GGA-PBEsol gives tetragonal FePd2Ti (I4/mmm) (remark: another spin order may be lower) a net magnetic moment per formula unit of 2.33 μB.
r2SCAN meta-GGA predicts that cubic Se4Sn3Sr (Pm-3m) has a net magnetic moment per formula unit of 0.00 μB.